orthorhombic Co4FeZn (space group #65) / r2SCAN / colour parameter L* 81 / a* value 0.00 / CIELAB b* (+ yellow, − blue) 4 / CIE 1976 a,b chroma 4
CaNb2O(P4O13)(P2O7) (space group C2/m) / r2SCAN / highest polar LO phonon frequency 1330 cm⁻¹
Ag2Cr2O7 (space group P-1), holes / r2SCAN + spin-orbit coupling (remark: The undoped crystal's own electrons and holes change the coefficient by 10 μV/K or more up to 10¹⁸ per cm³ at 900 K, and the second set's often at heavier doping and lower temperature too. Those values hang on the gap, and on giving electrons and holes the same relaxation time. r2SCAN usually makes a gap too narrow. HSE06 gives these bands a gap of 2.42 eV) / maximum power factor divided by relaxation time at 300 K 9.9 ×10¹⁰ W/(m K² s) / maximum power factor divided by relaxation time at 600 K 13 ×10¹⁰ W/(m K² s) / maximum power factor divided by relaxation time at 900 K 15 ×10¹⁰ W/(m K² s)
RbScTi2O6 (space group C2/c) / r2SCAN shifted to the HSE06 gap / principal refractive index at 589 nm (axis inclined 32° to c) 1.85 / refractive index n_b at 589 nm 1.90 / 589 nm refractive index along an indicatrix axis inclined at 54° to a 1.92
orthorhombic Ga3MgRh2 (space group #65) / r2SCAN / mean Bader charge on magnesium atoms 1.51 e / mean Bader charge on rhodium atoms -1.31 e / mean Bader charge on gallium atoms 0.37 e
monoclinic GaSe5SrTa (space group #15) / r2SCAN / average volume per atom 26.8 Å3/atom
double perovskite Ba2CoMoO6 / MACE-MPA-0 (machine-learned potential) / bulk elastic modulus 110 GPa
Y2CrO5 (space group Pnma) / r2SCAN+U / formation energy relative to the convex hull 17 meV/atom / theoretical density 4.91 g/cm^3
tetragonal Ag2CuSn (space group #139) / TM / average volume per atom 16.8 Å3/atom
monoclinic MnO4Ti (space group #14), under biaxial strain of +2% in the (001) plane, other dimensions fixed / PBEsol+DMFT / highest long-lived on-site d-electron moment in the paramagnetic (PM) phase 2.961 μ_B / largest instantaneous d-shell moment m_inst 3.164 μ_B
U2RuGa8 (space group P4/mmm) / r2SCAN / calculated band gap 0.00 eV
orthorhombic InO4V (space group #63), Ir substitutional on In, 1 of 6 replaced / HSE06 / cell parameter a 5.685 Å / lattice constant b 8.554 Å / lattice constant c 6.594 Å / average bond length at the dopant site (6 nearest neighbors) 2.032 Å / volume change per atom -1.901 %
tetragonal Co3Ni2Pt (space group #141) / EAM (force field) / Hill-averaged shear modulus G_H 62.87 GPa / Young's modulus E in the Hill approximation 169.8 GPa / elastic tensor component C11 237.1 GPa / elastic tensor component C12 167.1 GPa / elastic tensor component C13 168.4 GPa / elastic tensor component C33 223.2 GPa
monoclinic AgCe2Li3Se6 (space group #12) / r2SCAN / formation energy relative to the convex hull 41 meV/atom / cohesive energy 4.03 eV/atom / theoretical density 5.26 g/cm^3
cubic LaAlO3(110)/HfPdSn(110) heterointerface / r2SCAN+rVV10 with HSE06 band edges / valence-band offset (LaAlO3 minus HfPdSn) -3.66 eV / conduction-band offset (LaAlO3 minus HfPdSn) 0.630 eV
monoclinic MoZr2 (space group #12) / r2SCAN / mean interband ε″ (800–2500 nm) 45